At the r2SCAN level, Ge2 Ni2 Zn1 [P-3m1, No. 164] shows a unit-cell volume of 68.50 Å³ and a number of formula units Z of 1.
At the WC level, delafossite AgInO2 [R-3m] shows a unit-cell volume (hexagonal axes, 12 atoms) of 179.0 Å³.
According to HSE06, Ag1 Cd1 La1 P2 [P3m1, No. 156] has a unit-cell volume (5 atoms) of 112.4 Å³ and a volume per atom of 22.47 Å³.
At the mBEEF level, Al3 In1 P2 Sb2 [P-4m2, No. 115] shows a unit-cell volume of 208.0 Å³ and a number of formula units Z of 1.
At the HSE06+D3 level, WMo7F48 [Im-3m] shows a unit-cell volume of 2063 Å³ and a number of formula units Z of 2.
At the r²SCAN+rVV10 level, Ge1 I3 Li1 [Imm2, No. 44] shows a unit-cell volume (10 atoms) of 321.5 Å³ and a volume per atom of 32.15 Å³.
At the PBEsol level, Ga1 Mn6 Si5 Zr1 [P-6m2, No. 187] shows a unit-cell volume of 164.4 Å³ and a number of atoms in the cell of 13.
According to r2SCAN, As1 Ge1 Sc4 Te2 [P2/m, No. 10] has a unit-cell volume (8 atoms) of 185.0 Å³.
According to rev-vdW-DF2, Mo1 Nb2 Se4 Te2 [P3m1, No. 156] has a unit-cell volume (9 atoms) of 214.2 Å³.
At the PBEsol level, LuYAl2O6 [P4/mmm] shows a unit-cell volume of 99.20 Å³ and a number of formula units Z of 1.
At the PET-OMat-S (machine-learned potential) level, Ca1 La1 Se1 Te1 [R3m, No. 160] shows a unit-cell volume (hexagonal axes, 12 atoms) of 362.3 Å³.
At the PBEsol level, Hg3 Mg1 O4 [Pm, No. 6] shows a unit-cell volume of 127.8 Å³ and a number of atoms in the cell of 8.